DFT results

Fe3O5 (C2/c); HSE06 hybrid DFT; band gap by HSE06: 0.76 eV
KNaCoN (Pmmm); HSE06 hybrid DFT; band gap by HSE06: 1.39 eV
Co7O8 (Fm-3m); HSE06 hybrid DFT; band gap by HSE06: 0.00 eV
La2NiCrO6 (P21/c); HSE06 hybrid DFT; band gap by HSE06: 1.93 eV